DFT results

Calculations on Sr4Bi2S (Cmce) with r²SCAN+rVV10 yield a bulk modulus B_0 of 34 GPa.
Calculations on Cu2CdGeTeS3 (Cm) with r²SCAN+rVV10 yield a bulk modulus B_0 of 72 GPa.
Calculations on Zr5Hg4 (P63/mcm) with r²SCAN yield a bulk modulus B_0 of 110 GPa.
With PET-OMAD-S (machine-learned potential), we obtain for SrAuO2 (P4/mmm) a bulk modulus B_0 of 102 GPa.